Simulation summary

formula  symmetry  system  theory  remark  ΔE$_f$(q = +2) with the Fermi energy at the VBM [eV]  ΔE$_f$(q = +1) with the Fermi energy at the VBM [eV]  ΔE$_f$(q = 0) with the Fermi energy at the VBM [eV]  ΔE$_f$(q = -1) with the Fermi energy at the VBM [eV]  ΔE$_f$(q = -2) with the Fermi energy at the VBM [eV]
Ag2 Cd1 Ga2 S8 Zn3  P1, no. 1  missing sulfur atom, site 1a at 0.39 0.01 0.01, in the growth that favours it most  r2SCAN with HSE06 band edges  further charges may be stable  0.02  1.53  2.20  4.85  7.54